DFT results

Calculations on ZnRhHf2 (P4/mmm) with r2SCAN meta-GGA yield a reflectance at 450 nm of 49 %, a reflectance at 550 nm of 55 %, a reflectance at 633 nm of 53 % and a reflectance at 650 nm of 53 %.
With r2SCAN meta-GGA, we obtain for W2TaTi (F-43m) a reflectance at 450 nm of 49 %, a reflectance at 550 nm of 52 %, a reflectance at 633 nm of 50 % and a reflectance at 650 nm of 49 %.
With r2SCAN meta-GGA, we obtain for Y2NiPd (Pmn21) a reflectance at 450 nm of 53 %, a reflectance at 550 nm of 56 %, a reflectance at 633 nm of 56 % and a reflectance at 650 nm of 56 %.
With r2SCAN meta-GGA, we obtain for Pt3Co (P-6m2) a reflectance at 450 nm of 64 %, a reflectance at 550 nm of 65 %, a reflectance at 633 nm of 70 % and a reflectance at 650 nm of 70 %.
With r2SCAN meta-GGA, we obtain for Ba3Cu3Ga8 (Immm) a reflectance at 450 nm of 58 %, a reflectance at 550 nm of 55 %, a reflectance at 633 nm of 57 % and a reflectance at 650 nm of 57 %.
With r2SCAN meta-GGA, we obtain for LaAg2Si2 (P4/nmm) a reflectance at 450 nm of 51 %, a reflectance at 550 nm of 52 %, a reflectance at 633 nm of 52 % and a reflectance at 650 nm of 51 %.
Calculations on ZnNiTe (R3m) with r2SCAN+rVV10 yield a reflectance at 450 nm of 31 %, a reflectance at 550 nm of 45 %, a reflectance at 633 nm of 50 % and a reflectance at 650 nm of 51 %.
With r2SCAN meta-GGA, we obtain for Cu2Pd3Y2 (C2/m) a reflectance at 450 nm of 49 %, a reflectance at 550 nm of 51 %, a reflectance at 633 nm of 55 % and a reflectance at 650 nm of 57 %.
Calculations on TiIr4Zn3 (I4/mmm) with r2SCAN meta-GGA yield a reflectance at 450 nm of 53 %, a reflectance at 550 nm of 51 %, a reflectance at 633 nm of 51 % and a reflectance at 650 nm of 51 %.
Calculations on CuAl6Si2 (P-62m) with r2SCAN meta-GGA yield a reflectance at 450 nm of 77 %, a reflectance at 550 nm of 71 %, a reflectance at 633 nm of 72 % and a reflectance at 650 nm of 72 %.
Calculations on Sn2Ru2Sc (Pmmn) with r2SCAN meta-GGA yield a reflectance at 450 nm of 42 %, a reflectance at 550 nm of 43 %, a reflectance at 633 nm of 50 % and a reflectance at 650 nm of 50 %.
With r2SCAN meta-GGA, we obtain for Sc4Rh2PtIn (R-3m) a reflectance at 450 nm of 33 %, a reflectance at 550 nm of 33 %, a reflectance at 633 nm of 45 % and a reflectance at 650 nm of 49 %.
Calculations on MgPd3Au2 (P-62m) with r2SCAN meta-GGA yield a reflectance at 450 nm of 55 %, a reflectance at 550 nm of 56 %, a reflectance at 633 nm of 57 % and a reflectance at 650 nm of 58 %.
Calculations on PtCa4 (Pm-3m) with r2SCAN meta-GGA yield a reflectance at 450 nm of 50 %, a reflectance at 550 nm of 67 %, a reflectance at 633 nm of 70 % and a reflectance at 650 nm of 71 %.
With r2SCAN meta-GGA, we obtain for Zn3Au3Ti2 (R3m) a reflectance at 450 nm of 43 %, a reflectance at 550 nm of 40 %, a reflectance at 633 nm of 43 % and a reflectance at 650 nm of 45 %.
Calculations on FeMoP2 (P6_3/mmc) with r2SCAN meta-GGA yield a reflectance at 450 nm of 48 %, a reflectance at 550 nm of 43 %, a reflectance at 633 nm of 46 % and a reflectance at 650 nm of 46 %.
With r2SCAN meta-GGA, we obtain for Sr2UNpN6 (C2/m) a reflectance at 450 nm of 30 %, a reflectance at 550 nm of 36 %, a reflectance at 633 nm of 36 % and a reflectance at 650 nm of 35 %.
With r2SCAN meta-GGA, we obtain for CuPtLa2 (P2_1/m) a reflectance at 450 nm of 39 %, a reflectance at 550 nm of 47 %, a reflectance at 633 nm of 53 % and a reflectance at 650 nm of 54 %.
Calculations on Sr2NiCu3Sb4 (P-4m2) with r2SCAN meta-GGA yield a reflectance at 450 nm of 45 %, a reflectance at 550 nm of 40 %, a reflectance at 633 nm of 35 % and a reflectance at 650 nm of 39 %.
Calculations on Sn3PtCa (I4mm) with r2SCAN meta-GGA yield a reflectance at 450 nm of 60 %, a reflectance at 550 nm of 58 %, a reflectance at 633 nm of 57 % and a reflectance at 650 nm of 56 %.
Calculations on YPd2Ga (P63/mmc) with r2SCAN meta-GGA yield a reflectance at 450 nm of 37 %, a reflectance at 550 nm of 47 %, a reflectance at 633 nm of 67 % and a reflectance at 650 nm of 68 %.
With r2SCAN meta-GGA, we obtain for Pa3PbRb4O12 (Im-3m) a reflectance at 450 nm of 18 %, a reflectance at 550 nm of 11 %, a reflectance at 633 nm of 10 % and a reflectance at 650 nm of 9 %.
With r2SCAN+rVV10, we obtain for Bi4Pd3RhBa2 (P-4m2) a reflectance at 450 nm of 37 %, a reflectance at 550 nm of 36 %, a reflectance at 633 nm of 50 % and a reflectance at 650 nm of 52 %.
Calculations on Al6GaAu2 (Immm) with r2SCAN meta-GGA yield a reflectance at 450 nm of 59 %, a reflectance at 550 nm of 47 %, a reflectance at 633 nm of 39 % and a reflectance at 650 nm of 38 %.